DFT results

At the PBEsol level, CuAlS2 (Pmn21, no. 31) shows a heat of formation of -0.7 eV/atom.
At the r2SCAN level, CuAgZnBr4 (P1) (P1 order with 67% unlike pairs) shows a heat of formation of -0.8 eV/atom.
According to r2SCAN, Ni7Al6Si2 (R-3m, no. 166) has a heat of formation of -0.6 eV/atom.
At the LDA level, SrAg2S2 (P-3m1, no. 164) shows a heat of formation of -1.0 eV/atom.
At the PBEsol level, Be3Zn2SeTe4 (R3m, no. 160) shows a heat of formation of -0.4 eV/atom.
At the r2SCAN level, AgGeF5 (C2/c) shows a heat of formation of -2.2 eV/atom.
At the r2SCAN level, La5Cu4AuAl15 (I4mm, no. 107) shows a heat of formation of -0.6 eV/atom.
At the SevenNet-l3i5 (machine-learned potential) level, InSb2Se (R3m, no. 160) (remark: doubtful: it includes the strain energy of another functional's geometry) shows a heat of formation of -0.2 eV/atom.
At the SCAN level, Ti5Si3 (P63/mcm) shows a heat of formation of -0.8 eV/atom. When Ti5Si3 (P63/mcm) is measured, the formation enthalpy is -577.8 kJ/mol, or -0.7486 eV/atom (hexagonal).
At the LDA level, Ba2SrY3Ag3Sn3 (Imm2, no. 44) (remark: doubtful: it includes the strain energy of another functional's geometry) shows a heat of formation of -0.4 eV/atom.
According to r2SCAN, Ca2CdN2 (I4/mmm, no. 139) has a heat of formation of -0.7 eV/atom.
At the r2SCAN level, Hf4CoPt (I422) shows a heat of formation of -0.5 eV/atom.